We ran r²SCAN+rVV10 with HSE06 band edges on a graphite contact to 1L-Sb2Te3 (remark: this method failed a lab check: a barrier's change between two contacts, against spectra) and found that its n-type Schottky barrier is 0.202 eV and its p-type Schottky barrier is 0.532 eV.
When a film of FeAl6(100) (Cmcm) on Ba2ZrO4(001) (I4/mmm) is calculated with r²SCAN+rVV10 with HSE06 band edges (remark: this method failed a lab check: a barrier's change between two metals on one substrate), the n-type Schottky barrier is 0.329 eV and the p-type Schottky barrier is 4.28 eV.
When a film of Hf(10-11) (P63/mmc) on AlInP2(100) (P-4m2) [zincblende (110)] is calculated with r²SCAN+rVV10 with HSE06 band edges (remark: this method failed a lab check: a barrier's change between two metals on one substrate), the n-type Schottky barrier is 0.69 eV and the p-type Schottky barrier is 1.49 eV.
When a film of Al(111) (Fm-3m) on K2SiF6(111) (Fm-3m) is calculated with r²SCAN+rVV10 with HSE06 band edges (remark: this method failed a lab check: a barrier's change between two metals on one substrate), the n-type Schottky barrier is 4.15 eV and the p-type Schottky barrier is 6.05 eV.
We ran r²SCAN+rVV10 with HSE06 band edges on a film of Au(110) (Fm-3m) on AgAlO2(10-10) (P63/mmc) (remark: this method failed a lab check: a barrier's change between two metals on one substrate) and found that its n-type Schottky barrier is 0.848 eV and its p-type Schottky barrier is 2.03 eV.
When a-Si0.8Sc0.2O1.38N0.35/4H-SiC is calculated with r²SCAN with hybrid band edges (remark: a learned potential made the glass; this method failed a lab check: barrier for electrons), the conduction band discontinuity (Si0.8Sc0.2O1.38N0.35 relative to 4H-SiC) is 2.18 eV.
We ran r²SCAN+rVV10 with HSE06 band edges on monolayer ZrSe2 on VSe2 (remark: this method failed a lab check: a barrier's change between two contacts, against spectra) and found that its n-type Schottky barrier is 0.349 eV and its p-type Schottky barrier is 0.693 eV.
When a film of Cr(110) (Im-3m) on RbAu(110) (Pm-3m) is calculated with r²SCAN+rVV10 with HSE06 band edges (remark: this method failed a lab check: a barrier's change between two metals on one substrate), the n-type Schottky barrier is -0.10 eV and the p-type Schottky barrier is 0.28 eV.
We ran r²SCAN+rVV10 with HSE06 band edges on TiN(001) on a Ta2O5(100) (B-type pentoxide type) substrate and found that its n-type Schottky barrier is 0.43 eV.
When a film of HfGe2(010) (Cmcm) on Cu2CdGeTe4(001) (I-42m) is calculated with r²SCAN+rVV10 with HSE06 band edges (remark: this method failed a lab check: a barrier's change between two metals on one substrate), the n-type Schottky barrier is 0.35 eV and the p-type Schottky barrier is 0.18 eV.
When Si(001) contacted by CoSi2, with C segregated at the interface is calculated with r²SCAN with HSE06 band edges (remark: this method failed its lab check), the n-type Schottky barrier is 0.62 eV and the p-type Schottky barrier is 0.50 eV.
When InGaAs2(001) contacted by TiAl is calculated with r²SCAN with HSE06 band edges (remark: this method failed a lab check: a barrier's change between two contacts on one III–V crystal; this method failed a lab check: a barrier's change between two nitrides or other such compounds on Si or Ge), the n-type Schottky barrier is -0.20 eV and the p-type Schottky barrier is 0.72 eV.